According to DFT (PBEsol), Ti2CdN (space group P-3m1) has a calculated density of 6.60 g/cm^3, an E_hull (compound itself excluded from the hull) of 23 meV per atom and an electronic density of states at the Fermi level N(E_F) of 0.79 per eV per atom. At the DFT (r2SCAN) level, Al₃O₆Ru (space group P2, #3) shows a calculated density of 5.12 g/cm^3 and a cohesion energy of 6.09 eV atom⁻¹. According to r²SCAN+U, Cu6CrO8Br (space group Fm-3m) has a calculated density of 5.82 g/cm^3, an E_hull (compound itself excluded from the hull) of 20 meV per atom and an electronic density of states at the Fermi level N(E_F) of 0.03 per eV per atom. According to a learned potential, amorphous Ga15Se85 has a mass density (ρ) of 4.245 g/cm^3, a total atom concentration of 32.950 atoms/nm³ and an average coordination of 2.381. At the r²SCAN+rVV10 level, Cl₂MgP₂Si₂ (space group R3̄m, #166) shows a calculated density of 2.36 g/cm^3 and an E_hull (compound itself excluded from the hull) of 10 meV per atom. At the DFT (r2SCAN) level, SrCu2Ga2 (space group P4/nmm) shows a calculated density of 6.27 g/cm^3 and a bulk modulus of 69.8 GPa. According to r²SCAN+rVV10, LaS₆Sc₃ (space group P2₁/m, #11) has a calculated density of 3.69 g/cm^3, an E_hull (compound itself excluded from the hull) of 25 meV per atom and a cohesion energy of 5.81 eV atom⁻¹. At the DFT (r2SCAN) level, BSc₄Se₃ (space group Cmmm, #65) shows a calculated density of 4.63 g/cm^3, an E_hull (compound itself excluded from the hull) of 32 meV per atom, a cohesion energy of 5.30 eV atom⁻¹ and an electronic density of states at the Fermi level N(E_F) of 0.28 per eV per atom. At the r²SCAN+rVV10 level, amorphous 53HfO₂-47SiO₂ (mol%) (remark: a learned potential made the glass) shows a mass density (ρ) of 5.90 g/cm^3. At the r²SCAN+rVV10 level, amorphous 45B₂O₃-21.7Al₂O₃-33.3CaO (mol%) (remark: a learned potential made the glass) shows a mass density (ρ) of 2.488 g/cm^3, an E-modulus of 64.760 GPa, an average cation coordination number of 4.145, an avg. bond length of 1.823 angstrom and a formation energy of -2.906 eV atom⁻¹. According to DFT (r2SCAN), Li₂Mg₃Mo₅N₁₀ (space group R3m, #160) has a calculated density of 6.10 g/cm^3, an E_hull (compound itself excluded from the hull) of 19 meV per atom, a cohesion energy of 5.13 eV atom⁻¹ and an electronic density of states at the Fermi level N(E_F) of 0.18 per eV per atom. At the r²SCAN+rVV10 level, amorphous As33Ge32Te35 (remark: a learned potential made the glass) shows a mass density (ρ) of 5.281 g/cm^3, an E-modulus of 30.399 GPa, a mean coordination number ⟨r⟩ of 2.993, an avg. bond length of 2.582 angstrom and a formation energy of 0.086 eV atom⁻¹. At the r²SCAN+rVV10 level, AuBi₃Pd₄Sr₂ (space group P4̄m2, #115) shows a calculated density of 9.85 g/cm^3. According to hybrid DFT (HSE06), BaHfN2 (space group I-42d) has a calculated density of 7.463 g/cm^3, a mean nearest-neighbour distance of 2.230 angstrom, a unit-cell parameter a of 5.939 angstrom, a c-axis lattice parameter of 8.677 angstrom and a ⟨d⟩ from the Hf site to its 4 NNs of 2.055 angstrom. According to r²SCAN+rVV10, AgF₂MoO₄P (space group P1̄, #2) has a calculated density of 4.64 g/cm^3, an E_hull (compound itself excluded from the hull) of 45 meV per atom, a cohesion energy of 4.99 eV atom⁻¹ and an electronic density of states at the Fermi level N(E_F) of 0.07 per eV per atom. Experimentally, PbTiO3 (P4mm) has a density of 7.96 g/cm³. According to DFT (r2SCAN), tetragonal PTO has a calculated density of 7.61 g/cm^3, an E_hull (compound itself excluded from the hull) of -29 meV per atom and a cohesion energy of 5.73 eV atom⁻¹.